[r2SCAN] rock-salt BaSe [Fm-3m]: heat of formation = -2.39 eV atom⁻¹ [observed: formation enthalpy -89 kcal/mol (298.15 K)]
[r2SCAN] OsPaMg2O8 [No. 65]: heat of formation = -2.48 eV atom⁻¹